Computed values

At the r2SCAN level, BaSrHfZrO6 [F-43m] shows a unit-cell volume of 577.2 Å³, a number of formula units Z of 4 and a volume per atom of 14.43 Å³.

According to PBEsol, InZrPd2 [P4/mmm] has a cell volume (4 atoms) of 71.83 Å³ and a volume per atom of 17.96 Å³.

At the PET-OMAD-S (machine-learned potential) level, As4Te3 [R-3m] shows a unit cell volume (hexagonal axes) of 522.3 Å³ and a number of formula units Z of 3.

At the PBEsol level, MgHgZnTe3 [C222] shows a volume of the conventional unit cell (24 atoms) of 764.5 Å³.

According to r2SCAN, CdMnSe2 [Cm] has a unit cell volume (8 atoms) of 216.1 Å³ and a volume per atom of 27.01 Å³.

At the PET-OMAD-S (machine-learned potential) level, Lu5TlWO12 [P1] shows a volume of the unit cell of 246.8 Å³ and a number of formula units Z of 1.

At the PBEsol level, Na3TaSe3S [Cm] shows a unit cell volume of 491.9 Å³, a number of atoms in the cell of 16 and a volume per atom of 30.74 Å³.

According to PBEsol, Cd5S2Se2Te [I-4m2] has a unit cell volume of 555.8 Å³, a number of atoms in the cell of 20 and a volume per atom of 27.79 Å³.